Calculated properties

| compound | symmetry | system | functional | remark | result |
|---|---|---|---|---|---|
| Zr2TiS2Se4 | P3m1 | - | r²SCAN+D3(BJ) | - | calculated band gap 0.16 eV |
| Sr4Sb3 | I-43d | - | r²SCAN+rVV10 | - | field gradient Vzz (Sr) -2.01 ×10²¹ V/m²; field gradient's asymmetry (Sr) 0.00; quadrupole coupling size (Sr) 14.9 MHz; highest NQR line (Sr) 2.48 MHz; field gradient Vzz (Sb) 4.71 ×10²¹ V/m²; field gradient's asymmetry (Sb) 0.00 |
| Sr4OF6 | P42/nmc | at T = 300 K | DFT (r2SCAN) | - | lattice thermal conductivity within one 100 nm grain (a) 3.5 W/(m K); lattice thermal conductivity within one 100 nm grain (b) 3.5 W/(m K); lattice thermal conductivity within one 100 nm grain (c) 3.4 W/(m K) |
| Ba10N5ClF4 | R-3m | - | DFT (r2SCAN) | - | energy above hull 1 meV/atom; cohesive energy 4.35 eV/atom; density 5.41 g/cm³ |
| ordered Ge0.7Si0.3 | Imm2 | - | PET-MAD-S 1.6 (machine-learned potential) | - | elastic Debye temperature 366.3 K |
| Pr3OsO7 | Cmcm | - | DFT (r2SCAN) | - | bulk over shear modulus 1.90; longitudinal sound speed 5.51 km/s; transverse sound speed 3.06 km/s; mean sound speed 3.41 km/s; Debye temperature 418 K; minimum lattice thermal conductivity 1.1 W/(m K) |
| Li2Mg3NpS6 | C2/m | - | DFT (r2SCAN) | - | magnetic moment 0.00 μB per atom |
| ordered BaAl0.5Ga1.5Se4 | Pm | - | AM05 | - | electron effective mass 0.42 electron masses |
| Co5Si2B (321) | I4/mcm | - | DFT (r2SCAN) | - | surface energy 2.15 J/m² |
| dilithium tungstate-I | - | at T = 600 K | DFT (r2SCAN) | - | median free path (heat carriers) 21 nm; median speed (heat carriers) 1.9 km/s; median lifetime (heat carriers) 10 ps |
| ScZrNi4Ga2 | P-6m2 | - | DFT (r2SCAN) | - | elastic constant (C11) 244 GPa; elastic constant (C12) 124 GPa; elastic constant (C13) 97.1 GPa; elastic constant (C33) 213 GPa; elastic constant (C44) 51.7 GPa |
| Cu4SnP10 | R3m | - | r²SCAN+SOC | The undoped crystal's own electrons and holes change the coefficient by 10 μV/K or more up to 10¹⁸ per cm³ at 600 K and up to 10¹⁹ at 900 K, and the second set's often at heavier doping and lower temperature too. Those values, of which some even have their sign reversed, hang on the gap, and on giving electrons and holes the same relaxation time. r2SCAN usually makes a gap too narrow. HSE06 gives these bands a gap of 1.04 eV | undoped Seebeck coefficient with scattering by density of states (300 K) -836 μV/K; undoped Seebeck coefficient with scattering by density of states (600 K) -486 μV/K; undoped Seebeck coefficient with scattering by density of states (900 K) -335 μV/K |
| quartz-type boron orthophosphate | - | at T = 300 K | DFT (r2SCAN) | - | median speed (heat carriers along the best direction) 4.1 km/s; median lifetime (heat carriers along the best direction) 8.3 ps |
| tetradymite-type Sb2Te2Se | R-3m | - | the Wannier-Mott model (on r²SCAN's masses and permittivity) | by the Wannier-Mott model | calculated binding energy of the exciton that the optical gap counts 0.00 eV |
| YHfF7 | P21 | electrons in the conduction band | r²SCAN+SOC | - | Seebeck coefficient at 900 K (doping 1e+18 per cm³) -764 μV/K; Seebeck coefficient at 900 K (doping 1e+19 per cm³) -566 μV/K; Seebeck coefficient at 900 K (doping 1e+20 per cm³) -368 μV/K; Seebeck coefficient at 900 K (doping 1e+21 per cm³) -173 μV/K |
| ThIr2Ge2 | P4/nmm | - | DFT (r2SCAN) | - | reflectance (450 nm) 48 %; reflectance (550 nm) 43 %; reflectance (633 nm) 48 %; reflectance (650 nm) 48 % |